Simulation summary

Within DFT-HSE06, Nb5PSi2 (space group Fmmm, orthorhombic) is found to have a DOS within ~0.4 eV of EF of 0.415 states/eV per atom.
Within r²SCAN+rVV10, ordered Ba0.8Sr0.2Te (space group R-3m, rhombohedral) (600 K) is found to have a single-grain lattice thermal conductivity κl (a axis, 100 nm grain) of 2.3 W m-1 K-1, a lattice thermal conductivity along the b axis within a single 100 nm grain of 2.3 W m-1 K-1 and a lattice thermal conductivity along the c axis within a single 100 nm grain of 2.2 W m-1 K-1.
W11MoO36 (space group Pmmm) was studied in DFT-r2SCAN, where its average Bader volume of W equals 8.6 Å3, its average Bader volume of Mo equals 8.5 Å3 and its average Bader volume of O equals 14.5 Å3.
a (010)-oriented ordered Mg0.2Cd0.4Zn0.4S surface (space group Cm, monoclinic) (7.9 Å thick) was studied in HISS+SOC, where its surface IP equals 7.16 eV.
Within DFT-r2SCAN, the (010) surface of tantalum cobalt boride Ta2CoB2 (space group Immm, orthorhombic) is found to have a γ_surf of 3.36 J/m2.
the nickel hafnium tin sulfide NiHfSnS3 (space group Cmcm, orthorhombic) was studied in r²SCAN+rVV10, where its size of the Hf NMR quadrupolar coupling CQ equals 859 MHz, its frequency of the uppermost Hf NQR line equals 181 MHz, its tin electric field gradient (Vzz) equals 24.0 ×10²¹ V/m² and its (Vxx − Vyy)/Vzz at the Sn site equals 0.80.
Within r²SCAN+rVV10, C13H15AlN2 (space group P-1, triclinic) is found to have a hull distance of 198 meV/atom, a cohesive energy per atom of 4.88 eV/atom and a volumetric mass density of 1.34 g/cm^3.
Within r²SCAN+rVV10, P6_3/mmc K3As(10-10) deposited on P6_3mc ZnO(11-20) is found to have a work of separation of 0.785 J/m2, a shortest nearest-neighbor distance across the interface of 2.46 Å and an interface dipole barrier of -2.35 eV.